Electrons in C8H8Cl2N4Zn [Ccce] was studied in r2SCAN+SOC, where its thermoelectric power at 600 K and a carrier density of 1e+18 cm⁻³ equals -732 μV/K, its thermoelectric power at 600 K and a carrier density of 1e+19 cm⁻³ equals -534 μV/K, its thermoelectric power at 600 K and a carrier density of 1e+20 cm⁻³ equals -336 μV/K and its thermoelectric power at 600 K and a carrier density of 1e+21 cm⁻³ equals -141 μV/K.

Electrons in KYHP3O10 [P-1] was studied in r2SCAN+SOC, where its thermoelectric power at 600 K and a carrier density of 1e+18 cm⁻³ equals -505 μV/K, its thermoelectric power at 600 K and a carrier density of 1e+19 cm⁻³ equals -309 μV/K, its thermoelectric power at 600 K and a carrier density of 1e+20 cm⁻³ equals -132 μV/K and its thermoelectric power at 600 K and a carrier density of 1e+21 cm⁻³ equals -5 μV/K.